Simulation summary

With r²SCAN+rVV10, we obtain for InSn2Bi in Pmmn an E_form of 0.05 eV atom⁻¹.